Computed values

When cubic diamond (carbon) is calculated with optB88-vdW, the stiffness matrix element C33 is 1050 GPa, the stiffness matrix element C44 is 554 GPa and the stiffness matrix element C66 is 554 GPa. In the lab, it shows a C44 of 576 GPa (diamond, 300 K).

When MoSc (#129) is calculated with r2SCAN meta-GGA, the C11 is 250 GPa, the C12 is 44.9 GPa, the C13 is 57.3 GPa, the C33 is 121 GPa, the C44 is 53.4 GPa and the C66 is 33.9 GPa.

When a Sc_i center in WSc2O6 (#136) is calculated with r2SCAN with HSE06 band edges (remark: further charges may be stable), the no-phonon line energy for hole trapping by the defect in charge state +2 is 2.95 eV, the Franck–Condon shift for hole capture at charge +2 is 0.95 eV, the mean phonon energy of the q → q + 1 hole-capture transition with q = +2 is 80 meV, the lower limit of the Huang-Rhys parameter for hole capture at q = +2 is 11.9, the classical hole capture barrier from the configuration coordinate diagram (initial charge +2) is 1.06 eV and the peak emission energy E_em for hole capture at charge +2 (if radiative) is 2.01 eV.

We ran r2SCAN with HSE06 band edges on a C_O center in tetragonal barium dioxide and found that its trap level E_t − E_v (+/0) is 1.13 eV, its donor ionization energy (+/0) is 2.69 eV and its acceptor ionization energy (0/−) is 3.69 eV.

When PdNiLaSi2 (#119) is calculated with r2SCAN meta-GGA, the shear modulus is 60.9 GPa, the Young's modulus is 158 GPa, the Poisson's ratio is 0.29, the crystallographic density D_x is 6.90 g/cm3, the incompressibility K is 127 GPa and the universal anisotropy index A^U is 0.21.

When Sc3Se2S2 (#12) is calculated with r2SCAN meta-GGA, the C11 is 119 GPa, the C12 is 40.7 GPa, the C13 is 36.5 GPa, the C22 is 146 GPa, the C23 is 23.9 GPa and the C33 is 139 GPa.

We ran SOGGA on TiPtRu2 (P4/mmm) and found that its density of electronic states g(E) within roughly 0.2 eV on either side of the Fermi level is 1.008 states/eV per atom, its mean Fermi speed is 4.133 10⁵ m/s, its G_H is 151.2 GPa, its modulus of elasticity (Hill average) is 385.7 GPa, its stiffness matrix element C11 is 420.8 GPa and its stiffness matrix element C12 is 218.0 GPa.

When ScY4 (#139) is calculated with r2SCAN meta-GGA, the E_form is 0.07 eV atom⁻¹.

When beryllium dibromide (BeBr2) (#72) (T = 300 K) is calculated with r2SCAN+rVV10, the median free path of the heat carriers is 10 nm, the median velocity of the phonons responsible for heat conduction is 2.6 km s⁻¹ and the median relaxation time of heat-carrying phonons is 4.8 ps.

We ran r2SCAN meta-GGA on AuSmGe (#186) and found that its Ge quadrupolar asymmetry parameter η_Q is 0.00.

We ran HSE06 hybrid DFT on yttrium sesquisulfide (Y2S3) (#12) (with the lattice vectors of Sc2S3) and found that its mean NN distance is 2.604 Å and its average Y-site bond length (6 nearest neighbors) is 2.626 Å.

We ran r2SCAN meta-GGA on GdBiO3 (Cc) and found that its shear modulus is 40 GPa and its Young's modulus is 107 GPa.

When Y2Pt3GeSi4 (P-4m2) is calculated with r2SCAN meta-GGA, the interband ε_2 at 3 eV is 16 and the interband ε_2 at 5 eV is 8.6.

We ran r2SCAN+rVV10 on Sr4RaCl10 (#166) and found that its calculated bandgap energy is 5.68 eV.

We ran r2SCAN+rVV10 on BaPd(010) [Cmcm] on Sc4C3(100) [I-43d] and found that its closest atomic contact across the interface is 2.09 Å.

We ran r2SCAN meta-GGA on Cr2Sb3 (#12) and found that its maximum integrated spin magnetization within an atomic sphere is 3.31 Bohr magnetons.

When P on As's site in K2Mg2AsP (P4mm) (in the growth that favours it most) is calculated with r2SCAN+rVV10 with HSE06 band edges, the formation energy (E_F = E_g/2) is 0.02 eV.

When PtBa5Se4 (#139) is calculated with r2SCAN+rVV10, the energy above the hull (EAH) is 42 meV atom⁻¹, the cohesive energy is 4.85 eV atom⁻¹, the crystallographic density D_x is 5.64 g/cm3 and the formation energy with SOC is -2.024 eV atom⁻¹.

When poitevinite (CuSO4·H2O) is calculated with r2SCAN+rVV10 shifted to the HSE06 gap, the refractive index at 589 nm in a direction 41° from the b axis is 1.65, the n(589 nm) at 52° from c is 1.71 and the refractive index at 589 nm in a direction 24° from the a axis is 1.74.

We ran HSE06 hybrid DFT on Mn3Li2O7 (#2) and found that its calculated E_g^dir is 3.56 eV.

We ran r2SCAN+rVV10 on K3Bi(0001) [P63/mmc] on Sr2Ge(100) [Pnma] and found that its W_sep is 0.677 J/m^2, its closest atomic contact across the interface is 3.36 Å and its interfacial dipole is -0.744 eV.

When In7Ni4Ca3 (#12) is calculated with r2SCAN meta-GGA, the hyperbolic bandwidth is 0.00 eV and the interband ε_2 averaged over 800–2500 nm is 47.

We ran r2SCAN+SOC on holes in delafossite copper indium oxide (remark: The undoped crystal's own electrons and holes change the coefficient by 10 μV/K or more up to 10¹⁹ per cm³ at 600 K and up to 10²⁰ at 900 K, and the second set's often at heavier doping and lower temperature too. Those values, of which some even have their sign reversed, hang on the gap, and on giving electrons and holes the same relaxation time. r2SCAN usually makes a gap too narrow. HSE06 gives these bands a gap of 1.68 eV) and found that its Seebeck coefficient at 900 K and a carrier concentration of 1e+18 cm⁻³ is -190 μV/K, its Seebeck coefficient at 900 K and a carrier concentration of 1e+19 cm⁻³ is 94 μV/K, its Seebeck coefficient at 900 K and a carrier concentration of 1e+20 cm⁻³ is 460 μV/K and its Seebeck coefficient at 900 K and a carrier concentration of 1e+21 cm⁻³ is 277 μV/K.

When Fe(BC4N4)2·2H2O (#122) is calculated with r2SCAN+rVV10, the site-projected magnetic moment of Fe is 3.48 Bohr magnetons.